| Formula | Space group | Method | Remark | Result | experiment |
|---|---|---|---|---|---|
| PbCu5Pt2O12 | Pn-3 | DFT-r2SCAN | - | bulk modulus 199 GPa | - |
| B1 scandium mononitride | - | r²SCAN+D4 | - | computed least direct gap 1.27 eV | smallest direct gap 2.1 eV (rock-salt) |
| Ti5FeCo6 | Immm | DFT-r2SCAN | - | site moments (Fe) 3.22 μB | - |
| CaLa2MgFe | P4/mmm | DFT-r2SCAN | With all its spins parallel, the crystal lies 14 meV per spin above this order in r2SCAN, which is far less than in the model. So its spins don't follow the model, and none of these values can be relied on | Neel temperature 257 K; mean field temperature 326 K; Curie Weiss temperature 33 K; magnon bandwidth 191 meV; fastest magnon speed 87 km/s; slowest magnon speed 56 km/s | - |